First-principles data

We ran r2SCAN0 on pyrite-type MnTe2 (Pa-3) and found that its unit cell volume is 345.1 Å³ and its number of formula units Z is 4.

When BiHfBaNaO6 (F-43m) is calculated with PBE, the cell volume is 592.3 Å³ and the number of atoms in the cell is 40.

We ran r2SCAN on MoCa3N3 (P63/m) and found that its conventional cell volume (14 atoms) is 246.4 Å³.

We ran SevenNet-0 (machine-learned potential) on Ca2SrBaSb2O (I4mm) and found that its volume of the conventional unit cell (14 atoms) is 418.4 Å³.

We ran r2SCAN on AlPt2Sc (P63/mmc) and found that its unit cell volume is 135.7 Å³ and its number of atoms in the cell is 8.

We ran r2SCAN on InMg2AsN4 (Pmn21) and found that its unit-cell volume (Z = 2) is 204.3 Å³.

We ran PET-OMat-S (machine-learned potential) on ZnAl2V2 (P-1) and found that its volume of the conventional unit cell (5 atoms) is 72.56 Å³ and its volume per atom is 14.51 Å³.

When Zn3Sr (C2/m) is calculated with PBEsol (remark: doubtful: it relaxed to a cell whose proportions differ from the given one's by over 8%), the cell volume (24 atoms) is 471.1 Å³.

We ran PBEsol on InLi2CaS4 (I-42m) and found that its volume of the conventional unit cell is 322.8 Å³ and its number of atoms in the cell is 16.

We ran r2SCAN on chalcopyrite MgSiN2 and found that its volume of the conventional unit cell (Z = 4) is 169.0 Å³ and its volume per atom is 10.56 Å³.

We ran r2SCAN on V2InYO8 (I-4) and found that its conventional cell volume is 272.9 Å³ and its number of formula units Z is 2.

We ran r2SCAN on D022 Al3Ta and found that its conventional cell volume (8 atoms) is 125.1 Å³ and its volume per atom is 15.64 Å³.

When half-Heusler RuZrSb is calculated with r2SCAN, the unit-cell volume is 251.8 Å³ and the number of atoms in the cell is 12.

We ran HSE06 on defect chalcopyrite HgGa2S4 (I-4) and found that its volume of the conventional unit cell (Z = 2) is 323.4 Å³.

When AlCsSe2 (Ama2) is calculated with PBEsol, the cell volume (Z = 4) is 594.7 Å³.

When GaSeI (C2/m) is calculated with LDA, the volume of the conventional unit cell (Z = 4) is 356.2 Å³ and the volume per atom is 29.68 Å³.

We ran MACE-MPA-0 (machine-learned potential) on CdNi2Sr (R-3m) and found that its conventional cell volume (hexagonal axes, Z = 3) is 266.3 Å³.

We ran r2SCAN on cubic TiEuO3 and found that its cell volume is 59.30 Å³, its number of formula units Z is 1 and its volume per atom is 11.86 Å³.

We ran r2SCAN+U on CrTi2O6 (I41md) and found that its conventional cell volume is 732.2 Å³ and its number of formula units Z is 8.

When chalcopyrite AlCuS2 is calculated with r2SCAN+rVV10, the cell volume V is 290.4 Å³ and the number of formula units Z is 4.

We ran PBE on Mo7U (Im-3m) and found that its unit cell volume (16 atoms) is 264.6 Å³.

When Te2MoO9 (P4/mmm) is calculated with PBEsol, the cell volume V (12 atoms) is 164.5 Å³ and the volume per atom is 13.70 Å³.

We ran r2SCAN on Li4SiSe4 (I-42m) and found that its conventional cell volume is 408.1 Å³ and its number of atoms in the cell is 18.

When ReCuO4 (P2/c) is calculated with r2SCAN, the unit cell volume (Z = 2) is 130.8 Å³.